[r2SCAN + spin-orbit coupling] FeRh2Pd in R-3m: magnetic anisotropy energy density = 0.80 MJ/m³, MCA energy = 0.28 meV per magnetic atom, magnetocrystalline anisotropy field μ₀H_A = 2.3 T, hardness parameter κ = 1.15, theoretical limit of the magnetic energy product (BH)_max = 152 kJ/m³, spin-only magnetisation = 0.87 T